Simulation summary

When CaNiAl9 (space group No. 194) is calculated with DFT (r2SCAN), the e-ph-limited resistivity at 300 K, minimised over current direction is 14.45 μΩ·cm.

We ran DFT-PBE on TiCoCuAl (space group No. 99) and found that its mean atomic volume is 13.2 Å3/atom.

When Zr3F11 (space group No. 5) is calculated with DFT (r2SCAN), the formation enthalpy is -3.90 eV per atom.

When BaThO3 (space group No. 74) is calculated with DFT (r2SCAN), the density ρ is 7.56 g/cm3, the E_compound − E_competing phases is 16 meV atom⁻¹ and the cohesion energy is 6.92 eV per atom. In experiments on BaThO3 (phase not stated), the density is 7.66 g/cm³.

We ran WC on GeZrO4 (space group No. 65) (+1% axial strain in the [010] direction) and found that its energy difference ΔE with respect to the unstrained lattice is 1.544 meV atom⁻¹ and its uniaxial stress (tension positive) is 4.377 GPa.

We ran DFT (r2SCAN) on CaFe2O4 (space group No. 166) and found that its largest local moment is 3.56 μ_B, its magnetic polarization J is 0.00 T and its FM stabilisation energy against the most favourable competing order is -183.6 meV per magnetic atom. In experiments on CaFe2O4 (Pnma), the ordered moment is 4 μB (for Fe, 4.2 K).

When CsCo4S4I (space group No. 65) is calculated with DFT (r2SCAN) (remark: the magnetic order is undecided), the magnetic moment per atom is 0.24 μ_B/atom.

When Na4Cl3F (space group No. 221) is calculated with DFT-PBEsol, the θ_D^el is 333.6 K.

When D022 NbAl3 is calculated with DFT-PBE, the electronic density of states near the Fermi level (within about 0.2 eV) is 0.135 states/eV per atom.

When In2PN (space group P-4m2) is calculated with DFT-PBE, the enthalpy of mixing ΔH_mix from the F-43m end members InP and InN is 144.6 meV atom⁻¹.

We ran hybrid DFT (HSE06) on Hg2Ge2O5 (space group No. 5) and found that its calculated smallest direct gap is 4.35 eV, its density ρ is 5.89 g/cm3 and its E_compound − E_competing phases is 8 meV atom⁻¹.

We ran hybrid DFT (HSE06) on CsCl-type KF and found that its calculated energy band gap is 9.12 eV. Measurements on KF (NaCl structure, Fm-3m) find a band gap of 11.0 eV (approximate value).